Computed values

Crystal & Space group & Method & Result \\
\hline
NaCePdSe$_3$ & P2$_1$/m & r²SCAN+rVV10 & E above hull 130 meV atom⁻¹; cohesive energy of the solid 4.30 eV atom⁻¹; density of states at the Fermi level 0.31 per eV per atom; γ$_{band}$ 4.38 mJ/(mol K²); D$_{calc}$ 5.55 g/cm3 \\
TiNiCuIn & F$\bar{4}$3m & r2SCAN & E above hull 12 meV atom⁻¹; cohesive energy of the solid 4.19 eV atom⁻¹; density of states at the Fermi level 0.46 per eV per atom; γ$_{band}$ 4.32 mJ/(mol K²); D$_{calc}$ 8.23 g/cm3 \\
V$_3$MoS$_8$ & Cm & r²SCAN+rVV10 & E above hull 26 meV atom⁻¹; cohesive energy of the solid 4.80 eV atom⁻¹; density of states at the Fermi level 0.17 per eV per atom; γ$_{band}$ 4.8 mJ/(mol K²); D$_{calc}$ 3.98 g/cm3 \\
ScHfSi4 & Amm2 & r2SCAN & E above hull 22 meV atom⁻¹; cohesive energy of the solid 5.40 eV atom⁻¹; density of states at the Fermi level 0.25 per eV per atom; γ$_{band}$ 3.48 mJ/(mol K²); D$_{calc}$ 5.64 g/cm3; E$_{form}$ (SOC) -0.553 eV atom⁻¹ \\
Sc$_2$CoCu & P4/mmm & r2SCAN & E above hull 29 meV atom⁻¹; cohesive energy of the solid 4.43 eV atom⁻¹; density of states at the Fermi level 0.64 per eV per atom; γ$_{band}$ 6.00 mJ/(mol K²); D$_{calc}$ 5.39 g/cm3 \\
Hf$_3$S$_4$ & Cmmm & r2SCAN & E above hull 99 meV atom⁻¹; cohesive energy of the solid 6.06 eV atom⁻¹; density of states at the Fermi level 0.40 per eV per atom; γ$_{band}$ 6.58 mJ/(mol K²); D$_{calc}$ 8.33 g/cm3; E$_{form}$ (SOC) -1.639 eV atom⁻¹ \\
LaMg$_2$Ru & Pnma & r2SCAN & E above hull 0.0 meV atom⁻¹; cohesive energy of the solid 3.63 eV atom⁻¹; density of states at the Fermi level 0.43 per eV per atom; γ$_{band}$ 4.08 mJ/(mol K²); D$_{calc}$ 5.10 g/cm3 \\
TaPt2Zn & P4/mmm & r2SCAN & E above hull 0.0 meV atom⁻¹; cohesive energy of the solid 5.89 eV atom⁻¹; density of states at the Fermi level 0.32 per eV per atom; γ$_{band}$ 3.04 mJ/(mol K²); D$_{calc}$ 17.43 g/cm3; E$_{form}$ (SOC) -0.676 eV atom⁻¹ \\
Sc$_4$CoRh$_3$ & Pmmm & r2SCAN & E above hull 3 meV atom⁻¹; cohesive energy of the solid 5.52 eV atom⁻¹; density of states at the Fermi level 0.29 per eV per atom; γ$_{band}$ 5.36 mJ/(mol K²); D$_{calc}$ 6.95 g/cm3 \\
TaNb$_2$W & Fm$\bar{3}$m & r2SCAN & E above hull 45 meV atom⁻¹; cohesive energy of the solid 7.21 eV atom⁻¹; density of states at the Fermi level 1.01 per eV per atom; γ$_{band}$ 9.52 mJ/(mol K²); D$_{calc}$ 13.16 g/cm3; E$_{form}$ (SOC) -0.002 eV atom⁻¹ \\
Cr$_3$Fe$_4$ & I4/mmm & r2SCAN & E above hull 164 meV atom⁻¹; cohesive energy of the solid 4.00 eV atom⁻¹; density of states at the Fermi level 1.00 per eV per atom; γ$_{band}$ 16.59 mJ/(mol K²); D$_{calc}$ 7.37 g/cm3 \\
Ti$_2$CuAu & Pmma & r2SCAN & E above hull 32 meV atom⁻¹; cohesive energy of the solid 4.46 eV atom⁻¹; density of states at the Fermi level 0.52 per eV per atom; γ$_{band}$ 4.88 mJ/(mol K²); D$_{calc}$ 9.49 g/cm3; E$_{form}$ (SOC) -0.314 eV atom⁻¹ \\
NbPd4Au & C2/m & r2SCAN & E above hull 83 meV atom⁻¹; cohesive energy of the solid 4.64 eV atom⁻¹; density of states at the Fermi level 0.77 per eV per atom; γ$_{band}$ 10.92 mJ/(mol K²); D$_{calc}$ 12.7 g/cm3; E$_{form}$ (SOC) -0.275 eV atom⁻¹ \\
Ba6Sr3Pt & Cmcm & r2SCAN & E above hull 16 meV atom⁻¹; cohesive energy of the solid 2.56 eV atom⁻¹; density of states at the Fermi level 0.81 per eV per atom; γ$_{band}$ 19.1 mJ/(mol K²); D$_{calc}$ 3.67 g/cm3; E$_{form}$ (SOC) -0.219 eV atom⁻¹ \\
Ba$_2$Pt$_4$InSn$_3$ & P$\bar{4}$m2 & r2SCAN & E above hull 8 meV atom⁻¹; cohesive energy of the solid 4.75 eV atom⁻¹; density of states at the Fermi level 0.58 per eV per atom; γ$_{band}$ 13.6 mJ/(mol K²); D$_{calc}$ 10.43 g/cm3; E$_{form}$ (SOC) -0.817 eV atom⁻¹ \\
Zr$_5$Ru$_4$Cu & P4/mmm & r2SCAN & E above hull 16 meV atom⁻¹; cohesive energy of the solid 6.35 eV atom⁻¹; density of states at the Fermi level 0.41 per eV per atom; γ$_{band}$ 9.7 mJ/(mol K²); D$_{calc}$ 8.86 g/cm3 \\
BaCr$_2$P$_2$ & I4/mmm & r2SCAN & E above hull 0.0 meV atom⁻¹; cohesive energy of the solid 4.00 eV atom⁻¹; density of states at the Fermi level 0.52 per eV per atom; γ$_{band}$ 6.15 mJ/(mol K²); D$_{calc}$ 4.90 g/cm3 \\
CuGaSn & F$\bar{4}$3m & r2SCAN & E above hull 81 meV atom⁻¹; cohesive energy of the solid 3.33 eV atom⁻¹; density of states at the Fermi level 0.33 per eV per atom; γ$_{band}$ 2.31 mJ/(mol K²); D$_{calc}$ 7.39 g/cm3; E$_{form}$ (SOC) 0.005 eV atom⁻¹ \\
Tb$_{11}$Ni$_4$In$_9$ & Cmmm & r2SCAN & E above hull 0.0 meV atom⁻¹; density of states at the Fermi level 0.50 per eV per atom; γ$_{band}$ 28.3 mJ/(mol K²); D$_{calc}$ 8.83 g/cm3 \\
Ti$_2$TaCo$_3$ & P4/mmm & r2SCAN & E above hull 6 meV atom⁻¹; cohesive energy of the solid 5.59 eV atom⁻¹; density of states at the Fermi level 0.62 per eV per atom; γ$_{band}$ 8.76 mJ/(mol K²); D$_{calc}$ 9.15 g/cm3; E$_{form}$ (SOC) -0.337 eV atom⁻¹ \\
Fr2CuBrCl3 & I4mm & r²SCAN+rVV10 & E above hull 35 meV atom⁻¹; density of states at the Fermi level 0.12 per eV per atom; γ$_{band}$ 1.96 mJ/(mol K²); D$_{calc}$ 5.20 g/cm3; E$_{form}$ (SOC) -1.572 eV atom⁻¹ \\
Sc$_4$IrAg & F$\bar{4}$3m & r2SCAN & E above hull 27 meV atom⁻¹; cohesive energy of the solid 4.88 eV atom⁻¹; density of states at the Fermi level 0.95 per eV per atom; γ$_{band}$ 13.44 mJ/(mol K²); D$_{calc}$ 6.39 g/cm3; E$_{form}$ (SOC) -0.527 eV atom⁻¹ \\
BaNiSnGe2 & I4mm & r2SCAN & E above hull 76 meV atom⁻¹; cohesive energy of the solid 3.97 eV atom⁻¹; density of states at the Fermi level 0.39 per eV per atom; γ$_{band}$ 4.60 mJ/(mol K²); D$_{calc}$ 6.91 g/cm3; E$_{form}$ (SOC) -0.428 eV atom⁻¹ \\
Hf$_2$Cu$_2$Be$_{15}$ & R$\bar{3}$m & r2SCAN & E above hull 3 meV atom⁻¹; cohesive energy of the solid 4.32 eV atom⁻¹; density of states at the Fermi level 0.21 per eV per atom; γ$_{band}$ 9.1 mJ/(mol K²); D$_{calc}$ 5.62 g/cm3; E$_{form}$ (SOC) -0.240 eV atom⁻¹ \\
LaCuGeF & P4/nmm & r2SCAN & E above hull 61 meV atom⁻¹; cohesive energy of the solid 5.03 eV atom⁻¹; density of states at the Fermi level 0.35 per eV per atom; γ$_{band}$ 3.32 mJ/(mol K²); D$_{calc}$ 6.91 g/cm3 \\
AgCrTeF$_2$ & P4/mmm & r2SCAN & E above hull 113 meV atom⁻¹; cohesive energy of the solid 3.73 eV atom⁻¹; density of states at the Fermi level 0.15 per eV per atom; γ$_{band}$ 1.80 mJ/(mol K²); D$_{calc}$ 6.00 g/cm3; E$_{form}$ (SOC) -1.648 eV atom⁻¹ \\
Ca2Ni3RuAs4 & P-4m2 & r2SCAN & E above hull 35 meV atom⁻¹; cohesive energy of the solid 4.28 eV atom⁻¹; density of states at the Fermi level 0.55 per eV per atom; γ$_{band}$ 12.9 mJ/(mol K²); D$_{calc}$ 6.62 g/cm3 \\
Sc$_2$Mg$_2$Fe & I4/mmm & r2SCAN & E above hull 31 meV atom⁻¹; cohesive energy of the solid 3.27 eV atom⁻¹; density of states at the Fermi level 0.62 per eV per atom; γ$_{band}$ 7.30 mJ/(mol K²); D$_{calc}$ 3.13 g/cm3 \\
La$_2$CuAu$_3$Al$_4$ & P$\bar{4}$m2 & r2SCAN & E above hull 3 meV atom⁻¹; cohesive energy of the solid 4.38 eV atom⁻¹; density of states at the Fermi level 0.56 per eV per atom; γ$_{band}$ 13.1 mJ/(mol K²); D$_{calc}$ 8.49 g/cm3; E$_{form}$ (SOC) -0.767 eV atom⁻¹ \\
HfRh3Zn2 & P-3m1 & r2SCAN & E above hull 4 meV atom⁻¹; cohesive energy of the solid 5.04 eV atom⁻¹; density of states at the Fermi level 0.28 per eV per atom; γ$_{band}$ 3.90 mJ/(mol K²); D$_{calc}$ 11.81 g/cm3; E$_{form}$ (SOC) -0.769 eV atom⁻¹ \\
La$_4$NiTe & P2$_1$/m & r2SCAN & E above hull 78 meV atom⁻¹; cohesive energy of the solid 4.42 eV atom⁻¹; density of states at the Fermi level 0.80 per eV per atom; γ$_{band}$ 11.34 mJ/(mol K²); D$_{calc}$ 6.51 g/cm3; E$_{form}$ (SOC) -0.643 eV atom⁻¹ \\
V$_2$RhPt & Cmmm & r2SCAN & E above hull 33 meV atom⁻¹; cohesive energy of the solid 5.64 eV atom⁻¹; density of states at the Fermi level 0.82 per eV per atom; γ$_{band}$ 7.76 mJ/(mol K²); D$_{calc}$ 12 g/cm3; E$_{form}$ (SOC) -0.527 eV atom⁻¹ \\